DFT results

compound, symmetry, system, functional, remark, result
Nd₂NiAl₄Ge₂, I4/mmm, -, DFT-r2SCAN, -, unscreened plasma frequency ωp from the r²SCAN functional 3.77 eV; r2SCAN resistivity of a square wire of width 8 nm at 300 K 33.4 μΩ cm; Ziman resistivity ρe-ph at T = 77 K (r²SCAN) 3.92 μΩ cm; r2SCAN Drude scattering time τ at 300 K 12.9 fs; temperature coefficient of the phonon-limited resistivity at 300 K 0.368 % per K; ratio of the largest to the smallest principal resistivity calculated with r2SCAN 4.42
graphite (carbon), P6₃/mmc, T = 300 K, r2SCAN+rVV10, -, median group velocity vg of the heat carriers in the direction of maximum thermal conductivity 7.8 km s⁻¹; κ-weighted median phonon lifetime for transport along the most conductive direction 10 ps
amorphous Si43H36N21 at 2.066 g/cm³, -, -, r2SCAN+rVV10, a learned potential made the glass, pressure 1.5 GPa
FeZr₆Cl₁₄, Cmce, -, r2SCAN+rVV10, -, electron effective mass for density of states calculations 13 m0; CB effective density of states at 300 K 1.2e+21 cm⁻³; energy of the next conduction band above the lowest one 0.00 eV; hole effective mass 2.7 m0; density-of-states mass md* for holes 3.1 m0; effective density of states in the valence band at 300 K 1.3e+20 cm⁻³
Ge₃TeSe₂, P3m1, electrons in the conduction band, HSE06 + SOC, -, peak thermoelectric power factor per relaxation time at 300 K for a thermopower magnitude of 100 μV/K or more 8.5 ×10¹⁰ W/(m K² s)
Rb₄P₂O₇, P6₃/mmc, -, r2SCAN + SOC, -, magnitude of the valence-band spin splitting 0.00 meV; spin-splitting parameter α of the valence band 0.00 eV Å; conduction-band spin splitting 0.00 meV; spin-splitting strength α in the conduction band 0.00 eV Å
Ta3Si, I-4, "(100) surface, 10.2 Å film", r2SCAN+SOC, -, work function 4.11 eV
K₃TeF, Pm-3m, -, DFT-r2SCAN, -, lowest optical-branch frequency at the BZ center (negative for an imaginary mode) 82.49 cm⁻¹; directionally averaged lattice thermal conductivity κL at 300 K 1.092 W/(m K); average lattice thermal conductivity of the isotopically pure crystal at 300 K 1.098 W/(m K)
ZnMoO4, P2/c, temperature: 300, Boltzmann equation in PBEsol, -, "PBEsol-BTE ⟨κ_lat⟩ at 300 K 3.53 W/(m K); lowest directional κL at 300 K from the PBEsol phonon Boltzmann transport equation 1.87 W/(m K); PBEsol-BTE phonon thermal conductivity anisotropy factor (maximum/minimum) at T = 300 K 2.81; phonon ⟨Γ/ω⟩ at 300 K (PBEsol, BTE) 3.17 %; fraction of lattice thermal conductivity due to wave-like tunneling at 300 K from the Boltzmann transport equation with PBEsol 12.14 %"
cadmium(II) phosphate, P2₁/c, -, r2SCAN shifted to the HSE06 gap, -, n(0) 1.71; electronic dielectric constant 2.93; optical constant n at 589 nm 1.73; birefringence in the long-wavelength limit 0.029; birefringence (λ = 589 nm) 0.030; Abbe number (νd) 55
Rb3Ca2PuO6, C2/m, -, r2SCAN+U, -, electric field gradient Vzz at Ca 3.13 ×10²¹ V/m²; Ca-site field-gradient asymmetry parameter 0.07; Ca quadrupolar coupling constant CQ (absolute value) 3.09 MHz; Ca NQR frequency ν_NQR (highest line) 0.662 MHz
SrCo₂GeP, I4mm, -, DFT-r2SCAN, "metallic, and in good metals electrons carry most of the heat", κel at 300 K from the Wiedemann–Franz relation 27 W/(m K); ratio of bulk to shear moduli (K/G) 1.62; longitudinal sound velocity vL 5.13 km s⁻¹; S-wave velocity VS 2.99 km s⁻¹; average sound velocity 3.31 km s⁻¹; characteristic Debye temperature Θ 383 K; minimum lattice thermal conductivity κ_min 0.93 W/(m K)
Ta2C, Pbcn, -, DFT-r2SCAN, -, volume-normalized absorption cross section of a small nanosphere in water (400–700 nm) 12 μm²/μm³; volume-normalized absorption cross section of a small nanosphere in water (700–1350 nm) 4.7 μm²/μm³
LiFeV(PO₄)₂(OH)₂, P1, -, r2SCAN+U, -, electron mass parallel to the b-axis 0.92 m0; electron effective mass along a direction 16° from [001] 34 m0
Ba₂YAlS₅, Cmc2₁, -, r2SCAN+rVV10, -, number of 5p electrons per barium atom in filled states 6.0; occupied Ba 5p band center relative to the valence band maximum -11.52 eV; number of 4d electrons per yttrium atom in filled states 1.8; number of 3p electrons per aluminum atom in filled states 1.6; number of 3p electrons per sulfur atom in filled states 5.0; occupied S 3p band center relative to the valence band maximum -1.48 eV
Hf₂RuPdSb₂, I-42d, holes in the valence band, r2SCAN + SOC, "The undoped crystal's own electrons and holes change the coefficient by 10 μV/K or more up to 10¹⁸ per cm³ at 900 K, and the second set's often at heavier doping and lower temperature too. Those values hang on the gap, and on giving electrons and holes the same relaxation time. HSE06 gives these bands a gap of 1.12 eV", max. power factor/τ (T = 300 K) 16 ×10¹⁰ W/(m K² s); max. power factor/τ (T = 600 K) 52 ×10¹⁰ W/(m K² s); max. power factor/τ (T = 900 K) 82 ×10¹⁰ W/(m K² s)
Sr2Rh4SnBi3, P-4m2, -, DFT-r2SCAN, -, volume magnetization μ0M 0.031 T; electron spin polarisation at εF 8 %
GaPt on amorphous Al2O3, -, -, DFT-r2SCAN, a learned potential made the glass, metal work function after separation from the dielectric 4.49 eV; work of separation W_sep without relaxation 1.11 J/m^2
Ni7(PO4)6, P-1, -, r2SCAN+U, -, compression modulus 108 GPa
Sr2Cu2SeSF2, P4mm, -, DFT-r2SCAN, -, linear pressure coefficient of Eg 73.4 meV/GPa; calculated band gap volume deformation potential -5.11 eV; calculated volume deformation potential of the minimum direct band gap -5.11 eV; bulk modulus (K) 69.6 GPa
LaP₆N₁₂H₄, Aem2, -, DFT-r2SCAN, -, total magnetic moment per atom 0.04 μ_B/atom
Gd2(CN2)NI, Cmmm, -, DFT-r2SCAN, -, distance to the convex hull 0.0 meV atom⁻¹; cohesive energy of the solid 5.79 eV per atom; D_calc 6.71 g/cm³; energy of formation including the spin-orbit interaction -1.321 eV per atom
LiCl2, P-1, -, r2SCAN+rVV10, -, distance to the convex hull 48 meV atom⁻¹; cohesive energy of the solid 2.85 eV per atom; D_calc 2.07 g/cm³
MnMoTeO₆, P2₁2₁2, -, r2SCAN+U+rVV10, -, Néel temperature 14 K; magnetic transition temperature from mean-field theory (MFT) 36 K; Weiss constant θ -43 K; bandwidth of the spin-wave dispersion 3.9 meV; maximum magnon velocity 1.5 km s⁻¹; slowest magnon speed 0.11 km s⁻¹
Li₂SnP₆O₁₈, P1, -, DFT-r2SCAN, -, electric field gradient Vzz at Sn -4.68 ×10²¹ V/m²; Sn-site field-gradient asymmetry parameter 0.07
Na₂SnMg₂Te₄, C2/m, -, DFT-HSE06, -, average volume per atom 32.4 Å3/atom
Zr₂TiSn₂Se₁₀, C2/m, "freestanding sheet, 2-layer slab", rVV10, -, cleavage energy 0.40 J/m^2
TiCrMnAl, F-43m, -, DFT-r2SCAN, -, total magnetic moment per atom 0.62 μ_B/atom
FeGe₃, P-1, -, DFT-r2SCAN, -, D_calc 7.17 g/cm³
C₁₁H₁₈N₄O₂S₂, P-1, -, r2SCAN+rVV10 shifted to the HSE06 gap, -, n(0) 1.80; electronic dielectric constant 3.23; optical constant n at 589 nm 1.85; birefringence in the long-wavelength limit 0.234; birefringence (λ = 589 nm) 0.305; Abbe number (νd) 17
Mg₂Ag₇Sn₂Bi, Cmmm, -, DFT-r2SCAN, -, DOS at the Fermi level (SOC included) 0.34 per eV per atom
AuTeBr₇, P-1, -, r2SCAN+rVV10, -, average volume per atom 33.8 Å3/atom